Calculations on monoclinic MnSrF5 (C2/c, monoclinic) with r²SCAN+rVV10 (remark: not the ground state) yield a largest spin moment on one atom of 3.405 μB.
Calculations on a H_i center in cubic Mg3Si6P8 (P4_332, cubic) (in the growth that favours it most) with r²SCAN with HSE06 band edges yield a formation energy with Fermi level at valence band top (charge +1) of -0.19 eV, a formation energy with Fermi level at valence band top (charge 0) of 2.34 eV and a formation energy with Fermi level at valence band top (charge -1) of 3.48 eV.
With r²SCAN+rVV10, we obtain for monoclinic Zn2Cu4Y3(010) surface (C2/m, monoclinic) (8.5 Å film) (remark: doubtful: it includes the strain energy of another functional's geometry) a surface energy of 1.52 J/m2.
With r2SCAN, we obtain for tetragonal Ca2YW2O12As(001) surface (I4_1/a, tetragonal) (top layer 2 O, then Ca) a tensile surface stress averaged over directions of 0.9 N/m.
Calculations on trigonal Ti6O (P-31m, trigonal) (+2% uniaxial strain along [11-20], other dimensions held) with HSE06 yield a lowest optical phonon at the zone centre (negative if imaginary) of 171.5 cm⁻¹.
With HSE12s, we obtain for the (110) surface of PbCO2Cl (C2/m) (16.6 Å film) a calculated band gap of 4.63 eV.
Calculations on orthorhombic Zn3Cu2Mg (Cmcm, orthorhombic) with r2SCAN yield a field gradient Vzz (Mg) of -1.62 ×10²¹ V/m², a field gradient's asymmetry (Mg) of 0.84, a quadrupole coupling size (Mg) of 7.81 MHz, a highest NQR line (Mg) of 2.12 MHz, a field gradient Vzz (Cu) of -3.33 ×10²¹ V/m² and a field gradient's asymmetry (Cu) of 0.22.
With r²SCAN+U, we obtain for monoclinic PuPbSr2O6 (P2_1/c, monoclinic) a calculated least direct gap of 1.14 eV and a calculated band gap with spin-orbit coupling of 0.91 eV.